Simulation summary

Crystal, Space group, Method, Energy of formation [eV per atom]
tetragonal HfGeN₂O, "I4mm, No. 107", r2SCAN, -1.35
tetragonal Cu₂WS₄, "P4̄2m, No. 111", r2SCAN+rVV10, -0.51
ScCo2RuB, P4/mmm, r2SCAN, -0.34
tetragonal Mg₃Ag₁₂Zn, "P4/mmm, No. 123", r2SCAN, -0.10